r2SCAN meta-GGA run on neodymium copper tungsten oxide NdCuW2O8 in P-1, No. 2 (remark: 4f levels left out) finished: rate of change of the band gap with pressure = -46.9 meV/GPa, calculated hydrostatic deformation potential of the gap (dE_g/dlnV) = 3.74 eV, bulk modulus of elasticity = 79.8 GPa
r²SCAN+rVV10 run on ordered Mg0.5Cd0.5Te in Cm, No. 8 finished: rate of change of the band gap with pressure = 94.3 meV/GPa, calculated hydrostatic deformation potential of the gap (dE_g/dlnV) = -3.82 eV, calculated hydrostatic deformation potential of the lowest direct gap (dE/d ln V) = -3.82 eV, bulk modulus of elasticity = 40.5 GPa
r²SCAN+rVV10 run on K2PdBr4Cl2 in C2/m, No. 12 finished: rate of change of the band gap with pressure = -43.1 meV/GPa, calculated hydrostatic deformation potential of the gap (dE_g/dlnV) = 0.85 eV, calculated hydrostatic deformation potential of the lowest direct gap (dE/d ln V) = 1.10 eV, bulk modulus of elasticity = 19.8 GPa
r2SCAN meta-GGA run on Ga2Al2Sb2O9 in Pbam, No. 55 finished: rate of change of the band gap with pressure = -23.8 meV/GPa, calculated hydrostatic deformation potential of the gap (dE_g/dlnV) = 2.83 eV, calculated hydrostatic deformation potential of the lowest direct gap (dE/d ln V) = 2.70 eV, bulk modulus of elasticity = 119 GPa
r2SCAN meta-GGA run on CsLiFeS2 in Cmme finished: rate of change of the band gap with pressure = -9.2 meV/GPa, calculated hydrostatic deformation potential of the gap (dE_g/dlnV) = 0.28 eV, calculated hydrostatic deformation potential of the lowest direct gap (dE/d ln V) = 0.28 eV, d(log moment)/d(log volume) = 0.03, bulk modulus of elasticity = 30.8 GPa
r2SCAN meta-GGA run on chervetite (lead pyrovanadate) finished: rate of change of the band gap with pressure = -34.6 meV/GPa, calculated hydrostatic deformation potential of the gap (dE_g/dlnV) = 1.59 eV, calculated hydrostatic deformation potential of the lowest direct gap (dE/d ln V) = 1.42 eV, bulk modulus of elasticity = 46.0 GPa
r²SCAN+rVV10 run on CaSeO4·2H2O in C2/c, No. 15 finished: rate of change of the band gap with pressure = -13.7 meV/GPa, calculated hydrostatic deformation potential of the gap (dE_g/dlnV) = 0.61 eV, calculated hydrostatic deformation potential of the lowest direct gap (dE/d ln V) = 0.63 eV, bulk modulus of elasticity = 44.8 GPa
r2SCAN meta-GGA run on RbK2PtO2 in Pnnm finished: rate of change of the band gap with pressure = -14.2 meV/GPa, calculated hydrostatic deformation potential of the gap (dE_g/dlnV) = 0.36 eV, calculated hydrostatic deformation potential of the lowest direct gap (dE/d ln V) = 0.22 eV, d(log moment)/d(log volume) = 0.11, bulk modulus of elasticity = 25.3 GPa
r²SCAN+rVV10 run on silver gallium tin telluride AgGaSnTe4 in I-4, No. 82 finished: rate of change of the band gap with pressure = -119 meV/GPa, calculated hydrostatic deformation potential of the gap (dE_g/dlnV) = 3.57 eV, calculated hydrostatic deformation potential of the lowest direct gap (dE/d ln V) = -0.75 eV, bulk modulus of elasticity = 30.1 GPa
r²SCAN+U run on Sr4LaMn5O15 in C2/m finished: rate of change of the band gap with pressure = -20.5 meV/GPa, calculated hydrostatic deformation potential of the gap (dE_g/dlnV) = 3.73 eV, d(log moment)/d(log volume) = 0.46, bulk modulus of elasticity = 181 GPa
r2SCAN meta-GGA run on NaC2O3N2H3 in P2_1/m, No. 11 finished: rate of change of the band gap with pressure = -43.2 meV/GPa, calculated hydrostatic deformation potential of the gap (dE_g/dlnV) = 1.05 eV, calculated hydrostatic deformation potential of the lowest direct gap (dE/d ln V) = 1.05 eV, bulk modulus of elasticity = 24.3 GPa
r²SCAN+rVV10 run on Sr4CaTe5 in I4/mmm finished: rate of change of the band gap with pressure = -69.8 meV/GPa, calculated hydrostatic deformation potential of the gap (dE_g/dlnV) = 2.61 eV, calculated hydrostatic deformation potential of the lowest direct gap (dE/d ln V) = 2.53 eV, bulk modulus of elasticity = 37.4 GPa